Crystal & Symmetry & Theory & Result \\
\hline
chalcopyrite MgSiAs2 & I-42d & Boltzmann equation in the hybrid HSE06 & share of the lattice thermal conductivity that is tunnelling between modes at 300 K by the Boltzmann equation in HSE06 1.00 %; ratio of the best direction's lattice thermal conductivity to the worst's at 300 K by the Boltzmann equation in HSE06 1.00; lattice thermal conductivity in its worst direction at 300 K by the Boltzmann equation in HSE06 19.94 W/(m K); mean width of the phonons, as a share of their frequency, at 300 K by the Boltzmann equation in HSE06 0.50 %; mean lattice thermal conductivity in HSE06 at 300 K 20.0 W/(m K) \\
tetragonal ZnCN$_{2}$ & I-42d, #122 & Boltzmann equation in the hybrid HSE06 & share of the lattice thermal conductivity that is tunnelling between modes at 300 K by the Boltzmann equation in HSE06 3.89 %; ratio of the best direction's lattice thermal conductivity to the worst's at 300 K by the Boltzmann equation in HSE06 1.11; lattice thermal conductivity in its worst direction at 300 K by the Boltzmann equation in HSE06 7.63 W/(m K); mean width of the phonons, as a share of their frequency, at 300 K by the Boltzmann equation in HSE06 1.94 %; mean lattice thermal conductivity at 300 K by the Boltzmann equation in HSE06 7.90 W/(m K); mean lattice thermal conductivity in HSE06 at 300 K in grains of 20 nm 2.68 W/(m K) \\
CaSiTeO6 & P21/c & Boltzmann equation in the hybrid HSE06 & share of the lattice thermal conductivity that is tunnelling between modes at 300 K by the Boltzmann equation in HSE06 19.70 %; ratio of the best direction's lattice thermal conductivity to the worst's at 300 K by the Boltzmann equation in HSE06 1.31; lattice thermal conductivity in its worst direction at 300 K by the Boltzmann equation in HSE06 2.36 W/(m K); mean width of the phonons, as a share of their frequency, at 300 K by the Boltzmann equation in HSE06 2.44 %; mean lattice thermal conductivity in HSE06 at 300 K 2.7 W/(m K) \\
inverse spinel Mg$_{2}$SnO$_{4}$ & Imma, #74 & Boltzmann equation in the hybrid HSE06 & share of the lattice thermal conductivity that is tunnelling between modes at 300 K by the Boltzmann equation in HSE06 1.67 %; ratio of the lattice thermal conductivity in HSE06 at 300 K in the best direction to that in the worst 1.43; lattice thermal conductivity in HSE06 at 300 K in the worst direction 19.72 W/(m K); mean width of the phonons, as a share of their frequency, in HSE06 at 300 K 0.9 %; mean lattice thermal conductivity at 300 K by the Boltzmann equation in HSE06 22.80 W/(m K) \\